Crystal, Space group, Functional, Remark, Alloy formation enthalpy from the P4mm parent compounds RhPdNi2Ge2 and RhAuNi2Ge2 [meV per atom]
Rh2PdAuNi4Ge4, "I4mm, #107", SCAN, doubtful: it includes the strain energy of another functional's geometry, -5.067